Computed values

compound; symmetry; theory; remark; result
Ti₂Si; I4/mmm; PBEsol; -; volume of the conventional unit cell (6 atoms) 89.52 Å³
CsRbBa₃IrTa₃O₁₃; Cmcm; r2SCAN+rVV10; -; volume of the conventional unit cell (Z = 4) 1265 Å³
Zr2TiN2; C2/m; r²SCAN; -; "volume of the conventional unit cell 270.0 Å³; number of formula units Z 4"
rhombohedral KAsF₆; R-3; PBE0; -; "volume of the conventional unit cell (hexagonal axes) 361.2 Å³; number of formula units Z 3; volume per atom 15.05 Å³"
AgMg₂GaTe₄; I-42m; r2SCANh; -; volume of the conventional unit cell (Z = 2) 514.1 Å³
V4O2H7F; P1; HISS; -; volume of the conventional unit cell (14 atoms) 140.9 Å³
Ge3N4; I-43d; PBEsol; -; "volume of the conventional unit cell 316.2 Å³; number of atoms in the cell 28"
ZnGa2STe2Se; P1; rev-vdW-DF2; -; volume of the conventional unit cell (7 atoms) 189.9 Å³
CuO; C2/m; r²SCAN; -; "volume of the conventional unit cell 78.56 Å³; number of formula units Z 4"
Cs₃RbNi₂Bi₄; Amm2; PBEsol; -; "volume of the conventional unit cell 737.3 Å³; number of atoms in the cell 20"
Mg6HfS8; Fm-3m; r²SCAN; -; "volume of the conventional unit cell 1134 Å³; number of atoms in the cell 60"
HfTiS4; P-3m1; r2SCAN+D4; -; "volume of the conventional unit cell (6 atoms) 127.1 Å³; volume per atom 21.18 Å³"
NaCl-type YbSe; -; PBE; -; "volume of the conventional unit cell 201.6 Å³; number of atoms in the cell 8"
SrIrIn₂; Cmcm; rev-vdW-DF2; -; volume of the conventional unit cell (Z = 4) 384.0 Å³
Pu₄SO₃F₄; I-42m; SevenNet-l3i5 (machine-learned potential); -; volume of the conventional unit cell (Z = 2) 390.0 Å³
Hg₂AsCl; P2/m; r2SCAN+D4; -; volume of the conventional unit cell (Z = 2) 224.2 Å³
CaSiN₂; I-42d; MACE-MPA-0 (machine-learned potential); -; volume of the conventional unit cell (16 atoms) 194.6 Å³
Ba₄Sr₃O₂(O₂)₅; I4/mmm; HSE06; -; "volume of the conventional unit cell 623.6 Å³; number of formula units Z 2; volume per atom 16.41 Å³"
FePdNi₂B₂; Fmm2; SevenNet-l3i5 (machine-learned potential); -; volume of the conventional unit cell (Z = 4) 230.8 Å³
Lu₂ScCd₉; P-3m1; PET-MAD-S 1.6 (machine-learned potential); -; "volume of the conventional unit cell 266.8 Å³; number of formula units Z 1; volume per atom 22.24 Å³"
BeTe; P4₂/mnm; BEEF-vdW; -; "volume of the conventional unit cell 193.2 Å³; number of formula units Z 4"
YFeGe; P4/nmm; r²SCAN; -; volume of the conventional unit cell (Z = 2) 109.6 Å³
Ti₈AgPdZn₂; I4/mmm; PET-MAD-S 1.6 (machine-learned potential); doubtful: it relaxed to a cell whose proportions differ from the given one's by over 8%; "volume of the conventional unit cell 392.4 Å³; number of formula units Z 2"
AuMgBi; P3m1; MACE-MPA-0 (machine-learned potential); -; "volume of the conventional unit cell 72.44 Å³; number of atoms in the cell 3; volume per atom 24.15 Å³"
YRuAl; P-62m; HSE06; -; volume of the conventional unit cell (Z = 3) 168.1 Å³
SrAl; Cmcm; PBEsol; -; "volume of the conventional unit cell 260.7 Å³; number of formula units Z 4; volume per atom 32.59 Å³"
CdMnSeTe; P3m1; PBE; -; "volume of the conventional unit cell 245.4 Å³; number of atoms in the cell 8"
ScZn3Ag4; Im-3m; PET-MAD-S 1.6 (machine-learned potential); -; "volume of the conventional unit cell 269.0 Å³; number of atoms in the cell 16"
pyrite-type MnSe₂; Pa-3; r2SCAN+D4; -; volume of the conventional unit cell (12 atoms) 258.6 Å³
GaAl2As3; Imm2; PET-OMat-S (machine-learned potential); -; "volume of the conventional unit cell 283.6 Å³; number of atoms in the cell 12"
FeCoSi₂; P2₁; PBE; -; volume of the conventional unit cell (Z = 2) 88.08 Å³
In₂Al; P4/nmm; r²SCAN; -; "volume of the conventional unit cell 1802 Å³; number of formula units Z 26"